melt-quenched amorphous SiO2–Al2O3–Na2O (84.4 mol% SiO2, 8.7 mol% Al2O3, 6.9 mol% Na2O)
functional: r2SCAN+rVV10
remark: a learned potential made the glass; the cells have voids
lattice vibrational entropy at room temperature: 1.84 k_B per atom
phonon zero-point energy: 98.9 meV per atom

Al3Hf3NiPt2 (space group P-62m), ε_[0001] = +0.8%, uniaxial
functional: PBEsol+DMFT
electronic specific-heat coefficient γ: 5.121 mJ/(mol K²)

As2HfSr (space group R3m)
functional: r2SCAN+rVV10
convex hull distance ΔE_hull: 75 meV per atom
crystal binding energy relative to isolated atoms: 4.95 eV atom⁻¹
DOS at E_F: 0.13 per eV per atom
band-structure Sommerfeld coefficient γ_band: 1.20 mJ/(mol K²)
mass per unit volume: 7.01 g cm⁻³
DFT+SOC formation energy: -1.264 eV atom⁻¹

Rh5Pt3 (space group Cmmm)
functional: r²SCAN
convex hull distance ΔE_hull: 7 meV per atom
crystal binding energy relative to isolated atoms: 5.55 eV atom⁻¹
DOS at E_F: 1.50 per eV per atom
band-structure Sommerfeld coefficient γ_band: 28.24 mJ/(mol K²)
mass per unit volume: 15.96 g cm⁻³
DFT+SOC formation energy: -0.024 eV atom⁻¹

Zn(NO3)2 (zinc dinitrate) (space group Pa-3)
functional: r²SCAN
molar heat capacity at constant volume at 50 K: 33.3 J/(mol K)
molar heat capacity at constant volume at 100 K: 77.4 J/(mol K)
molar heat capacity at constant volume at 200 K: 115.2 J/(mol K)
molar heat capacity at constant volume at 298 K: 138.6 J/(mol K)
molar heat capacity at constant volume at 600 K: 183.6 J/(mol K)
molar heat capacity at constant volume at 1000 K: 206.1 J/(mol K)

Ga2MgTe4 (space group P-42m)
functional: r2SCAN+rVV10
molar heat capacity at constant volume at 50 K: 74.2 J/(mol K)
molar heat capacity at constant volume at 100 K: 124.6 J/(mol K)
molar heat capacity at constant volume at 200 K: 158.2 J/(mol K)
molar heat capacity at constant volume at 298 K: 166.6 J/(mol K)
molar heat capacity at constant volume at 600 K: 172.2 J/(mol K)
molar heat capacity at constant volume at 1000 K: 173.6 J/(mol K)

PdPt2Te6 (space group P-31m)
functional: PBEsol+DMFT
electronic specific-heat coefficient γ: 7.965 mJ/(mol K²)

GaIr4Sn3Sr2 (space group P-4m2)
functional: r²SCAN
convex hull distance ΔE_hull: 23 meV per atom
crystal binding energy relative to isolated atoms: 5.01 eV atom⁻¹
DOS at E_F: 0.42 per eV per atom
band-structure Sommerfeld coefficient γ_band: 10.0 mJ/(mol K²)
mass per unit volume: 10.59 g cm⁻³
DFT+SOC formation energy: -0.517 eV atom⁻¹

Fe15Ga8Sc6 (space group Fm-3m)
functional: a learned potential, quasi-harmonic to first order, at constant pressure, without any electrons' part, on a structure that the potential relaxed and DFT didn't
constant-pressure heat capacity at room temperature from a machine-learning potential: 690 J/(mol K)

Ba2Ga3Pd (space group Pmm2)
functional: r²SCAN
convex hull distance ΔE_hull: 53 meV per atom
crystal binding energy relative to isolated atoms: 3.37 eV atom⁻¹
DOS at E_F: 0.34 per eV per atom
band-structure Sommerfeld coefficient γ_band: 4.74 mJ/(mol K²)
mass per unit volume: 5.83 g cm⁻³

AsNiSb (space group Pmn2_1)
functional: r2SCAN+DMFT at 600 K with a fixed double counting
smaller of the magnetic-ion shares of the valence and conduction band edge states in DMFT, taken as 0 when no gap exists or a wide band sets it: 0.00 %
electronic heat capacity coefficient by DMFT: 3.51 mJ/(mol K²)

GeN2SiV4 (space group P-6m2)
functional: PBEsol+DMFT
electronic specific-heat coefficient γ: 25.168 mJ/(mol K²)